Calculations on Th₃C₄As in I222, orthorhombic with r²SCAN+rVV10 yield a total magnetic moment per formula unit of 0.00 μB.
With r2SCAN, we obtain for Pt₅YSb in R3̄m, rhombohedral a total magnetic moment per formula unit of 0.00 μB.
With r2SCAN, we obtain for GaFeIr₂ in Fm3̄m, cubic a total magnetic moment per formula unit of 4.54 μB.
With PBEsol, we obtain for Co₃Fe₅ in I4/mmm, tetragonal a total magnetic moment per formula unit of 18.21 μB.